| crystal | symmetry | functional | result |
|---|---|---|---|
| rock-salt TaO | - | DFT (r2SCAN) | formation energy -0.97 eV/atom |
| SrGa2I4 | I4/mmm, tetragonal | r2SCAN+rVV10, under hydrostatic pressure | bulk modulus under hydrostatic pressure 17 GPa |